{"compound": "Fe5Co4Al", "space_group": "P4/mmm, #123", "system": "compare: mixture", "method": "RPBE against the same mixture relaxed again", "RPBE energy relative to the mixture of competing phases [meV atom⁻¹]": 57}